Calculated properties

C40 TaGe2, (10-10) slab, terminated by Ta over 2 Ge and, on the other side, terminated by 2 Ge over Ge; r²SCAN; mean surface excess energy per unit area 1.66 J/m2; average isotropic surface stress (positive = tensile) 1.7 N/m
Zn2C (space group P63/mmc); mBEEF; computed E_gap 0.00 eV
TiAsO4F (space group C2/c, #15), at 600 K; r²SCAN; intragrain lattice thermal conductivity along a for a grain size of 100 nm 3.5 W/mK; lattice contribution to the thermal conductivity along b within one grain of size 100 nm 1.6 W/mK; lattice thermal conductivity along the c axis within a single 100 nm grain 3.3 W/mK
AlMn2B2 MAB phase, Cr_Al, 1 in 5; PET-OMat-S (machine-learned potential); substitutional energy 0.99 eV
AlSc2YN (space group P4/mmm, #123); r²SCAN; elastic constant C11 213 GPa; elastic constant C12 64.1 GPa; elastic constant C13 43.3 GPa; elastic constant C33 230 GPa; elastic constant C44 75.7 GPa; elastic constant C66 98.1 GPa
Au2SrBaS2F2 (space group P4mm, #99); SevenNet-0 (machine-learned potential) (remark: without LO-TO splitting); maximum zone-center phonon frequency (no LO-TO splitting) 288 cm-1
Be5Ni6B (space group Cmmm, #65); r²SCAN; net magnetization 0.10 Bohr magnetons per atom
HfSc2MgN4 (space group P2/m, #10); r²SCAN; elastic constant C11 437 GPa; elastic constant C12 97.8 GPa; elastic constant C13 96.5 GPa; elastic constant C22 454 GPa; elastic constant C23 86.4 GPa; elastic constant C33 462 GPa
Zn2Au5Ag5 (space group C2/m, #12); r²SCAN; electric field gradient V_zz at Zn -2.01 ×10²¹ V/m²; EFG asymmetry parameter η at the Zn site 0.11; size of the Zn NMR quadrupolar coupling C_Q 5.93 MHz; position of the highest-frequency peak in the zinc NQR spectrum 1.77 MHz
MnV2Se2S2 (space group C2/m); r²SCAN; hull distance 37 meV/atom; cohesive energy per atom 4.43 eV atom⁻¹; D_calc 4.85 g cm⁻³
CrV6Ge (space group Pm-3, #200); r²SCAN; shear modulus 101 GPa; Young's modulus of elasticity 255 GPa; ν 0.26; D_calc 6.78 g cm⁻³; B 179 GPa; universal anisotropy index A^U 0.05
BaLiPO4 (space group P31c, #159), at 300 K; r²SCAN; force from third-order IFCs as % of that from second-order IFCs at classical thermal displacements 15
junction between PbHfO3 and Sr0.5Pb0.5SnO3 on a (001) PbHfO3 substrate; a dielectric-dependent hybrid + SOC; valence band offset E_v(first layer) − E_v(second layer) 0.365 eV; computed band gap of the first layer 3.484 eV; computed band gap of the second layer 3.161 eV
Ga2Ni6Sc3 (space group Im-3m, #229); r²SCAN; 450 nm reflectance 61 %; 550 nm reflectance 63 %; 633 nm reflectance 70 %; 650 nm reflectance 70 %
Li2MgSi (space group F-43m); PET-OMAD-S (machine-learned potential); E_f -0.26 eV atom⁻¹
MgBe2ZnS4 (space group P-42m), +2% biaxial strain in the (001) plane; r²SCAN; lowest zone-centre optic mode frequency (negative when imaginary) 118.5 cm-1
diamond cubic Si, As_Si–B_Si center; HSE (remark: shallow levels aren't counted); only thermodynamically stable charge state 0 e
PbCs6S4 (space group P63mc, #186); r²SCAN+rVV10; effective hole mass parallel to the ab plane 8.2 m_e; m_h* (∥ c) 47 m_e
AuCN (space group P6mm, #183); r²SCAN+rVV10; hull distance 396 meV/atom; cohesive energy per atom 5.06 eV atom⁻¹; D_calc 7.62 g cm⁻³; formation energy with SOC 0.384 eV atom⁻¹; vs experiment: density = 7.2 g/cm³ (hexagonal, 298 K)
Cu6Pd2Ni (space group C2/m, #12); r²SCAN; elastic constant C46 -0.4 GPa
CuIrB (space group Fdd2, #43); r²SCAN; 450 nm reflectance 47 %; 550 nm reflectance 49 %; 633 nm reflectance 50 %; 650 nm reflectance 51 %
Ga2Rh4La3Si2 (space group Immm, #71); r²SCAN; maximum ρλ over the transport axes 33.4 ×10⁻¹⁶ Ω m²; spin polarisation of the current 4 %
NiO2 (space group P63mc, #186), 2D slab, 1 layer; HSE06+BSE; binding energy of the lowest zero-momentum exciton 1.235 eV; lowest bright exciton energy 2.511 eV
GaAl2WTi2 (space group C2/m, #12); DFT-LDA; computed E_gap 0.00 eV
Mn2SrBaO5 (space group P4/mmm, #123); r²SCAN+U; VB1–VB2 splitting in the spin channel of the VBM 0.00 eV
NbSr3LiO6 (space group R-3c, #167), free carriers (electrons); HSE06 + SOC; Seebeck coefficient at 900 K and a carrier concentration of 1e+18 cm⁻³ -774 μV K⁻¹; Seebeck coefficient at 900 K and a carrier concentration of 1e+19 cm⁻³ -575 μV K⁻¹; Seebeck coefficient at 900 K and a carrier concentration of 1e+20 cm⁻³ -377 μV K⁻¹; Seebeck coefficient at 900 K and a carrier concentration of 1e+21 cm⁻³ -178 μV K⁻¹
C16H14Cl2N2 (space group P-1, #2); r²SCAN+rVV10; hull distance 283 meV/atom; cohesive energy per atom 4.97 eV atom⁻¹; D_calc 1.52 g cm⁻³
Ca5SrS6 (space group C2/m, #12), (010) slab, 6.0 Å film; HISS; computed E_gap 2.64 eV
Ca5SrBa3 (space group P63/mcm, #193); r²SCAN; electric field gradient V_zz at Ba -1.89 ×10²¹ V/m²; EFG asymmetry parameter η at the Ba site 0.70; size of the Ba NMR quadrupolar coupling C_Q 10.8 MHz; position of the highest-frequency peak in the barium NQR spectrum 5.83 MHz; electric field gradient V_zz at Sr 2.76 ×10²¹ V/m²; EFG asymmetry parameter η at the Sr site 0.07
Nd3Si2S8I (space group C2/c, #15); r²SCAN; RMS atomic displacement (Nd, a axis, 298 K) 0.097 Å; root mean square displacement (RMSD) of Nd along the crystallographic b axis at 298 K 0.095 Å; u_rms of Nd along c at 298 K 0.100 Å; RMS atomic displacement (Si, a axis, 298 K) 0.092 Å; root mean square displacement (RMSD) of Si along the crystallographic b axis at 298 K 0.091 Å; u_rms of Si along c at 298 K 0.083 Å
SnBiTlCl6 (space group P42nm, #102); r²SCAN+rVV10; hull distance 78 meV/atom; cohesive energy per atom 2.97 eV atom⁻¹; D_calc 4.15 g cm⁻³; formation energy with SOC -1.097 eV atom⁻¹
Cs2AgCmBr6 (space group Fm-3m, #225); r²SCAN+rVV10; position of the highest-frequency peak in the bromine NQR spectrum 44.9 MHz